When the (100) surface of NdIrSi [P213] (ending in Ir over Nd) is calculated with DFT (r2SCAN), the surface energy is 1.8 J/m2.
When Sc6Ga2CO [P4/mmm] is calculated with DFT (r2SCAN), the mean Bader basin volume (Sc) is 12.0 Å³, the mean Bader basin volume (Ga) is 34.9 Å³, the mean Bader basin volume (C) is 16.8 Å³ and the mean Bader basin volume (O) is 12.1 Å³.